HfZr$_5$N$_6$ (P$\bar{6}$m2); PET-OMat-S (machine-learned potential); conventional cell volume (12 atoms) 145.0 Å³
W$_3$MoTe$_6$Se$_2$ (P3m1); r²SCAN+rVV10; volume of the unit cell 291.8 Å³; number of formula units Z 1
ordered LiGaSe$_{1.5}$Te$_{0.5}$ (C2); PET-MAD-S 1.6 (machine-learned potential); conventional cell volume (16 atoms) 398.8 Å³
MgCd2O3 (Cmc21); SevenNet-l3i5+D3(BJ) (machine-learned potential); cell volume V 358.2 Å³; number of formula units Z 4
P (Amm2); r²SCAN+D3(BJ); unit cell volume 252.8 Å³; number of atoms in the cell 12
Zr$_2$BN (R$\bar{3}$m); r²SCAN; cell volume V (hexagonal axes, 12 atoms) 159.8 Å³; volume per atom 13.32 Å³
W$_2$MoO$_9$ (Cmmm); vdW-DF-cx; unit cell volume (24 atoms) 363.8 Å³
K4BaSnSe2Te2 (Pm); r²SCAN+rVV10+SOC; volume of the unit cell 430.8 Å³; number of formula units Z 1
MgRuB (Pnma); r²SCAN; cell volume V 144.4 Å³; number of formula units Z 4
Hg2SnGeP4 (I-4); PET-MAD-S 1.6 (machine-learned potential); unit-cell volume 382.0 Å³; number of formula units Z 2
CdMg$_3$Sn$_2$O$_8$ (Imm2); GGA-PBEsol; cell volume V 341.5 Å³; number of formula units Z 2
BaHfN$_2$ (P4/nmm); mBEEF; volume of the conventional unit cell 141.8 Å³; number of atoms in the cell 8; volume per atom 17.72 Å³
Tl$_3$GeF$_7$ (P4/mbm); PET-MAD-S 1.6 (machine-learned potential); cell volume 375.8 Å³; number of formula units Z 2
GeSe$_3$ (P2$_1$/m); r²SCAN+rVV10; unit-cell volume 197.7 Å³; number of atoms in the cell 8
NbNiGe (P6$_3$mc); DFT-LDA; unit cell volume 83.99 Å³; number of atoms in the cell 6
KSeCN (P2$_1$/c); r²SCAN+rVV10; unit cell volume (16 atoms) 372.0 Å³; volume per atom 23.25 Å³